DFT results

orthorhombic BiTaSe₃ in Pma2, No. 28 by DFT (PBE) → cell volume 504.0 Å³, number of atoms in the cell 20
rhombohedral ordered InP₀.₄Sb₀.₆ in R3m, No. 160 by DFT (PBEsol) → cell volume (hexagonal axes, 30 atoms) 923.7 Å³